Within r2SCAN meta-GGA, the (101) surface of TaNbSi2As2 (P4mm) (ending in half a plane of As over Si) is found to have a workfunction of 4.82 eV.

Within DFT (PBEsol), Sc3Ag3Te2Se4 (C2/m) (+2.25% shear strain between [001] and [010]) is found to have a strain energy per atom of 0.679 meV per atom and a σ_shear of 0.437 GPa.

Within r2SCAN+rVV10, the 119Sn Mössbauer spectrum of AgBiSn2Te4 (P2/m) is found to have an average Mössbauer isomer shift (IS) referenced to CaSnO3 or SnO2 of 3.38 mm/s.

Vanadium at the Ti position in tetragonal PbTiO3 (P4mm) (substituted fraction x = 1/8) was studied in DFT (PBEsol), where its calculated ε(lowest unoccupied) − ε(highest occupied) equals 0.354 eV.

Within r2SCAN with HSE06 band edges, N at the O position (NO) in β-SbO2 (C2/c) (crystallographic site 8f, atomic coordinates (0.09, 0.09, 0.97)) is found to have a zero-phonon line energy E_ZPL for capture of an electron by the defect with charge 0 of 2.30 eV and an average vibrational quantum for electron capture by a centre of charge 0 of 48 meV.

YFeO4 (I41/amd) (at a temperature of 600 K) was studied in r2SCAN+U, where its grain-interior phonon thermal conductivity parallel to a at 100 nm grain size equals 2.7 W/m·K, its b-axis lattice thermal conductivity of a single 100 nm grain equals 2.7 W/m·K and its lattice thermal conductivity along the c axis within a single 100 nm grain equals 4.4 W/m·K.

Within DFT-LDA, Ba2CuAgSb2 (P-6m2) is found to have a calculated Eg of 0.00 eV.

Within r2SCAN (on a learned potential's structures, which DFT didn't relax again where its forces were small, with any size correction from that potential's own relaxations), NaInSnO4 (P4122) (ion: Na, by: vacancy, directions: 1) is found to have a V_Na hopping barrier E_mig for the easiest percolating pathway of 0.29 eV.